Simulation summary

the AlKH4P4O14 (-1 2 2) surface in P-1 (terminated by H (out of HPO), with HO2 (out of HPO6), HPO, PO4 (out of HPO6), KAl, HPO6, PO (out of HPO) and HPO beneath) was studied in r2SCAN+rVV10, where its E_surf equals 0.52 J m⁻².